Calculated properties

r2SCAN meta-GGA predicts that CeLaN2 (R-3m, No. 166) (remark: the magnetic order is undecided) has a magnetic moment per formula unit of 0.00 μB. HSE12 predicts that Gd4Rb3CsO8 (R-3m, No. 166) (remark: another spin order may be lower) has a magnetic moment per formula unit of 28.0 μB. r²SCAN+rVV10 predicts that rock salt tantalum(III) nitride has a magnetic moment per formula unit of 0.00 μB. r2SCAN meta-GGA gives Au3Mn (P4/mmm, No. 123) a magnetic moment per formula unit of 0.00 μB. HSE06+D3 predicts that Zr2N2Se (P-3m1) has a magnetic moment per formula unit of 0.00 μB. r2SCAN meta-GGA gives AuLu2 (Pnma, No. 62) a magnetic moment per formula unit of 0.00 μB. r²SCAN+U+rVV10 predicts that K6Li2MnW6O24·12H2O (R-3m, No. 166) (remark: the magnetic order is undecided) has a magnetic moment per formula unit of 3.0 μB. r²SCAN+rVV10 gives Au2CaSrAs2 (P-6m2, No. 187) a magnetic moment per formula unit of 0.00 μB. r2SCAN meta-GGA gives YScGa2 (Cmcm) a magnetic moment per formula unit of 0.00 μB. r2SCAN meta-GGA gives Co6Sc2B (I4/mmm, No. 139) a magnetic moment per formula unit of 0.00 μB. LDA+U predicts that UTlF6 (R-3, No. 148) (remark: another spin order may be lower) has a magnetic moment per formula unit of 1.00 μB. r2SCAN meta-GGA gives SnCu2Y2 (Cmmm, No. 65) a magnetic moment per formula unit of 0.00 μB. mBEEF predicts that L21 Co2FeGe has a magnetic moment per formula unit of 6.0 μB. r2SCAN meta-GGA gives Ga5MgN6 (P31m, No. 157) a magnetic moment per formula unit of 0.00 μB. r²SCAN+rVV10 gives SnIn2MgAs4 (I-42m, No. 121) a magnetic moment per formula unit of 0.00 μB. r2SCAN meta-GGA predicts that SbBSeS3 (P21/c, No. 14) has a magnetic moment per formula unit of 0.00 μB. r2SCAN meta-GGA predicts that Al2CeLaO6 (I-42m, No. 121) (remark: the magnetic order is undecided) has a magnetic moment per formula unit of 1.0 μB. r²SCAN+rVV10 gives Ga2Te (R-3m, No. 166) a magnetic moment per formula unit of 0.00 μB. HSE06 hybrid DFT predicts that W2LuRbO8 (P4/nnc, No. 126) has a magnetic moment per formula unit of 0.00 μB. r²SCAN+D4 gives Nb3Te4S2 (C2/m) a magnetic moment per formula unit of 0.00 μB. DFT (PBEsol) predicts that Fe5B2Ge (I4/mcm, No. 140) has a magnetic moment per formula unit of 8.43 μB. optB86b-vdW predicts that Rb2Se3 (Cmc21, No. 36) has a magnetic moment per formula unit of 0.00 μB. DFT (PBE) gives Pt2MnGa (Fm-3m) (remark: another spin order may be lower) a magnetic moment per formula unit of 4.08 μB. r²SCAN+U gives Ca3V2O8 (C2/m) a magnetic moment per formula unit of 0.00 μB. r2SCAN meta-GGA gives Li2InSn (Fm-3m) a magnetic moment per formula unit of 0.00 μB. r2SCAN meta-GGA predicts that SnCr6Ti6Ge5 (P-62m, No. 189) has a magnetic moment per formula unit of 10.54 μB. r2SCAN meta-GGA gives Pd9Mn7 (I4/mmm, No. 139) a magnetic moment per formula unit of 4.45 μB. r2SCAN meta-GGA predicts that Li5ReO5 (C2/m) has a magnetic moment per formula unit of 0.00 μB. WC gives Ni3FeZr2 (R-3m, No. 166) a magnetic moment per formula unit of 0.88 μB. r2SCAN meta-GGA predicts that CuPd6Cr (P4/mmm, No. 123) has a magnetic moment per formula unit of 0.00 μB. r2SCAN meta-GGA predicts that SnAgPd2 (Fm-3m, No. 225) has a magnetic moment per formula unit of 0.00 μB. r2SCAN meta-GGA predicts that Al2TaHf3C2 (P3m1, No. 156) has a magnetic moment per formula unit of 0.00 μB.